Computed values

* GaAs, doped with 10^19.3 cm⁻³ Zn, grown at 875 °C with anion share 1: our DFT code (r²SCAN) log10 of the free hole concentration p in cm⁻³ 19.30, acceptor ionization energy 0.0222 eV, decimal logarithm of the compensation charge density in cm⁻³ 17.27, chemical-potential supersaturation -0.513 eV
* Na-doped SnSe (10^19.5 cm⁻³) grown at 500 °C with an anion share of 1: VASP (PBEsol with hybrid band edges) log10 of the free hole concentration p in cm⁻³ 19.52, acceptor ionization energy 0.00163 eV, chemical-potential supersaturation -0.192 eV
* 10^20 cm⁻³ Al-doped Ge after growth at 900 °C in 10^−1 bar of hydrogen followed by an anneal at 300 °C: our DFT code (r²SCAN) log10 of the free hole concentration p in cm⁻³ 20.00, acceptor ionization energy 0.00709 eV, chemical-potential supersaturation -0.599 eV
* SnS grown in a hydrogen ambient (10^−2.5 bar, 400 °C, anion share 1) with Li at a doping level of 10^19 cm⁻³ and given a post-growth anneal at 275 °C: our DFT code (r²SCAN) (remark: hydrogen from H2 or its compound with the anion, whichever gives it the lower chemical potential) log10 of the free hole concentration p in cm⁻³ 19.80, decimal logarithm of the solubility in atoms per cubic centimetre 20.37, chemical-potential supersaturation -0.318 eV